Within BEEF-vdW, SiGeSb<sub>2</sub>Se<sub>6</sub> [R3] is found to have a volume of the unit cell (hexagonal axes) of 893.0 Å³ and a number of formula units Z of 3. Within GFN1-xTB (tight binding), ordered Ge<sub>0.125</sub>Si<sub>0.875</sub> [Cm] is found to have a unit cell volume of 356.8 Å³, a number of atoms in the cell of 16 and a volume per atom of 22.30 Å³. zinc-blende gallium phosphide [F-43m] was studied in GFN1-xTB (tight binding), where its cell volume V equals 180.2 Å³ and its number of formula units Z equals 4. Within GGA-PBEsol, NiTa2O6 [P-1] is found to have a volume of the unit cell (Z = 3) of 328.2 Å³. Ba<sub>3</sub>LaZr<sub>2</sub>Ti<sub>2</sub>N<sub>8</sub> [Pm] was studied in r2SCAN+rVV10, where its volume of the unit cell (32 atoms) equals 522.6 Å³. Within GGA-PBEsol, HfZr<sub>2</sub>Co<sub>6</sub>Sn<sub>3</sub> intermetallic [Immm] is found to have a cell volume V (24 atoms) of 356.3 Å³. Within GGA-PBEsol, rutile titanium dioxide is found to have a unit-cell volume of 62.15 Å³ and a number of atoms in the cell of 6. Within rev-vdW-DF2, WTiP2Cl2 [P-6m2] is found to have a cell volume V of 103.7 Å³ and a number of atoms in the cell of 6. the titanium vanadium carbide TiV<sub>2</sub>C<sub>2</sub> [Immm] was studied in SevenNet-l3i5 (machine-learned potential), where its unit cell volume equals 110.6 Å³ and its number of atoms in the cell equals 10. V<sub>3</sub>GeC<sub>2</sub> [P6<sub>3</sub>/mmc] was studied in r²SCAN, where its cell volume (12 atoms) equals 130.1 Å³ and its volume per atom equals 10.84 Å³. Ga<sub>3</sub>P<sub>2</sub>As [P3m1] was studied in GGA-PBEsol, where its volume of the conventional unit cell equals 125.4 Å³ and its number of formula units Z equals 1. Within MACE-MPA-0 (machine-learned potential), the gold lanthanum oxide AuLaO<sub>2</sub> [P6<sub>3</sub>/mmc] is found to have a unit cell volume of 156.7 Å³, a number of atoms in the cell of 8 and a volume per atom of 19.59 Å³. the tungsten boride W<sub>2</sub>B<sub>3</sub> [Imm2] was studied in GGA-PBEsol, where its unit cell volume (Z = 2) equals 96.12 Å³. Within GGA-PBE, SrLa<sub>2</sub>In intermetallic [Fm-3m] is found to have a volume of the unit cell of 560.3 Å³, a number of atoms in the cell of 16 and a volume per atom of 35.02 Å³. Within BLYP, the nickel gallium antimonide Ni<sub>2</sub>GaSb [P-6m2] is found to have a volume of the unit cell of 68.33 Å³, a number of formula units Z of 1 and a volume per atom of 17.08 Å³. Within MACE-MPA-0 (machine-learned potential), B<sub>5</sub>AlN<sub>5</sub>P [P3m1] is found to have a unit cell volume of 90.90 Å³ and a number of formula units Z of 1.